Crystal	Symmetry	System	Theory	Median phonon mean free path for heat conduction [nm]	Median group velocity vg of the heat carriers [km/s]	Thermal-conductivity-weighted median phonon lifetime [ps]
Sr₄OF₆	P4₂/nmc	at 300 K	r²SCAN	35	2.6	11